Calculated properties

- monoclinic UMo$_5$O$_{16}$: r2SCAN+U magnetic moment per formula unit 0.00 μB
- SrCeSi$_4$ (space group I-4m2): r2SCAN (remark: the magnetic order is undecided) total magnetic moment 0.00 μB per formula unit